First-principles data

| Formula | System | Method | Remark | Result |
|---|---|---|---|---|
| melt-quenched amorphous La2Si2O7 | Gd_La center, mean over sites | HSE06 hybrid DFT | this method missed its lab check; a learned potential made the glass | vertical level above valence band (charge +1 to 0) 2.60 eV; vertical level below conduction band (charge +1 to 0) 3.34 eV |
| amorphous SiO2 | interstitial Cl, mean over sites | HSE06 hybrid DFT | this method missed its lab check; a learned potential made the glass; HSE06 spreads holes too much in silica; only 1 of 6 sites gave a value | vertical level above valence band (charge 0 to +1) -0.53 eV; vertical level below conduction band (charge 0 to +1) 8.01 eV |